Crystal & Space group & Method & Result \\
\hline
zinc selenide (ZnSe) & - & PBE+U & unit-cell volume 190.1 Å³; number of atoms in the cell 8 \\
La6Ge3N2 & I4/mmm, no. 139 & r2SCAN & unit-cell volume 600.8 Å³; number of atoms in the cell 22 \\
GdSc14TiO24 & P1 & r2SCAN & unit-cell volume (40 atoms) 481.6 Å³; volume per atom 12.04 Å³ \\
radium strontium zirconium oxide (RaSrZr2O6) & P4/mmm, no. 123 & r²SCAN+rVV10 & unit-cell volume 146.5 Å³; number of atoms in the cell 10; volume per atom 14.65 Å³ \\
scandium palladium phosphide (ScPdP) & F-43m, no. 216 & vdW-DF-cx & unit-cell volume (Z = 4) 211.5 Å³ \\
bismuth iron aluminum oxide (Bi2FeAlO6) & C2/m, no. 12 & MACE-MPA-0 (machine-learned potential) & unit-cell volume (Z = 2) 243.0 Å³ \\
Mg-Rh-Ni-In compound MgRhNiIn & F-43m, no. 216 & PET-OMat-S (machine-learned potential) & unit-cell volume 247.4 Å³; number of atoms in the cell 16 \\
barium calcium yttrium oxide (BaCaY4O8) & F-43m, no. 216 & r2SCAN & unit-cell volume 938.8 Å³; number of atoms in the cell 56; volume per atom 16.76 Å³ \\
silver neptunium oxide (Ag5NpO5) & C2/m, no. 12 & r2SCAN & unit-cell volume (Z = 2) 317.0 Å³; volume per atom 14.41 Å³ \\
Sr-Pd-Al compound SrPd2Al5 & Immm, no. 71 & r2SCAN & unit-cell volume (16 atoms) 302.2 Å³; volume per atom 18.89 Å³ \\
L12 ScIr3 & - & r2SCAN & unit-cell volume 60.16 Å³; number of formula units Z 1 \\
lanthanum yttrium niobium oxide (LaYNb2O8) & I-4, no. 82 & r2SCAN & unit-cell volume 317.5 Å³; number of formula units Z 2; volume per atom 13.23 Å³ \\
lead hafnium zirconium oxide (Pb2HfZrO6) & P4/mmm, no. 123 & LDA & unit-cell volume 137.1 Å³; number of formula units Z 1 \\
Mn-Fe-Co compound MnFe2Co & P3m1, no. 156 & PET-OMat-S (machine-learned potential) & unit-cell volume (Z = 1) 41.24 Å³ \\
rubidium tantalum niobium oxide (RbTaNb2O8) & Cmc2_1, no. 36 & r²SCAN+rVV10 & unit-cell volume 742.1 Å³; number of formula units Z 4 \\
Lu-Ir-Sn compound LuIr3Sn2 & P6mm, no. 183 & r2SCAN & unit-cell volume 119.3 Å³; number of formula units Z 1; volume per atom 19.88 Å³ \\
scandium titanium nitride (ScTiN) & C2/m, no. 12 & r2SCAN & unit-cell volume 168.5 Å³; number of atoms in the cell 12; volume per atom 14.04 Å³ \\
strontium calcium tin germanide (Sr4Ca4Sn3Ge) & Pm, no. 6 & PET-OMat-S (machine-learned potential) & unit-cell volume 411.2 Å³; number of formula units Z 1 \\
CuSnBi & R-3m & HSE06+D3(BJ) & unit-cell volume (hexagonal axes, 18 atoms) 413.8 Å³ \\
KCN & R3m, no. 160 & BLYP & unit-cell volume (hexagonal axes) 189.5 Å³; number of atoms in the cell 9; volume per atom 21.06 Å³ \\
rubidium lead bromide (RbPbBr3) & Pnma, no. 62 & r2SCAN & unit-cell volume 720.9 Å³; number of formula units Z 4; volume per atom 36.04 Å³ \\
Ag2GaBSe4 & I-4, no. 82 & r²SCAN+rVV10 & unit-cell volume (16 atoms) 346.1 Å³ \\
Ac2PtAs & P4/mmm & r2SCAN & unit-cell volume 127.2 Å³; number of atoms in the cell 4 \\
zirconium titanium arsenide (Zr3TiAs4) & P3m1, no. 156 & HSE06 & unit-cell volume 154.8 Å³; number of atoms in the cell 8 \\